Simulation summary

LaIrSn₃ in I4mm was studied in r²SCAN, where its unit cell volume (10 atoms) equals 252.6 Å³.